{"compound": "KFeRhSe3", "space_group": "P-1", "method": "DFT (r2SCAN)", "n(Se 4p) per atom summed over filled states": 4.6, "centroid of the occupied Se 4p PDOS (E_VBM = 0) [eV]": -3.60}
{"compound": "Ca2Ir2Sn3", "space_group": "C2/m, No. 12", "method": "DFT (r2SCAN)", "n(Ir 5d) per atom summed over filled states": 8.4, "DOS-weighted average of E − EF over occupied Ir 5d states [eV]": -2.67, "n(Sn 5s) per atom summed over filled states": 1.5, "DOS-weighted average of E − EF over occupied Sn 5s states [eV]": -7.99, "n(Sn 5p) per atom summed over filled states": 2.9, "DOS-weighted average of E − EF over occupied Sn 5p states [eV]": -3.55}
{"compound": "monoclinic NiCo2Se4", "space_group": "C2/m", "method": "DFT (r2SCAN)", "n(Ni 3d) per atom summed over filled states": 8.7, "DOS-weighted average of E − EF over occupied Ni 3d states [eV]": -2.48, "n(Co 3d) per atom summed over filled states": 7.8, "DOS-weighted average of E − EF over occupied Co 3d states [eV]": -1.89, "n(Se 4p) per atom summed over filled states": 4.5, "DOS-weighted average of E − EF over occupied Se 4p states [eV]": -4.08}
{"compound": "CsRb2H3", "space_group": "P-3m1, No. 164", "method": "r²SCAN+rVV10", "n(Cs 5p) per atom summed over filled states": 6.0, "centroid of the occupied Cs 5p PDOS (E_VBM = 0) [eV]": -8.38, "n(Rb 4p) per atom summed over filled states": 6.0, "centroid of the occupied Rb 4p PDOS (E_VBM = 0) [eV]": -10.62, "n(H 1s) per atom summed over filled states": 1.6, "centroid of the occupied H 1s PDOS (E_VBM = 0) [eV]": -0.59}